Simulation summary

At the revPBE+D3 level, Pb3Bi(PO4)3 [Cc] (remark: it relaxed far from the starting structure) shows a formation energy from the elements of -1.86 eV per atom.

At the r²SCAN level, ordered Nb₃Sn₀.₇₅Ge₀.₂₅ [Pmmm, no. 47] shows a formation energy from the elements of -0.25 eV per atom.

At the r²SCAN level, Ni₆ScGe₆ [Immm, no. 71] shows a formation energy from the elements of -0.37 eV per atom.

At the LDA level, Sr2ZnPAs [P21/m] (remark: doubtful: it includes the strain energy of another functional's geometry) shows a formation energy from the elements of -0.90 eV per atom.

According to r²SCAN, ordered Zr₀.₅Ti₀.₅N [Pmmn, no. 59] has a formation energy from the elements of -1.93 eV per atom.

At the r²SCAN level, AuAc₄LiO₈ [Cmmm, no. 65] shows a formation energy from the elements of -2.93 eV per atom.

According to RPA@r²SCAN, CaZrRhAl [F-43m] has a formation energy from the elements of -0.35 eV per atom.

At the PBE level, Pb₂RbBr₅ [I4/mcm, no. 140] shows a formation energy from the elements of -1.15 eV per atom.

At the r²SCAN level, AlNb₄ [Fmmm, no. 69] shows a formation energy from the elements of -0.12 eV per atom.

According to r²SCAN+rVV10, Mn₄AgAsTe₃ [Pmm2, no. 25] has a formation energy from the elements of -0.38 eV per atom.

At the r²SCAN level, Al₇Cu₅La [Imm2, no. 44] shows a formation energy from the elements of -0.35 eV per atom.

At the HSE06 level, PbSnBe₂Sb₄ [I4̄, no. 82] shows a formation energy from the elements of 0.01 eV per atom.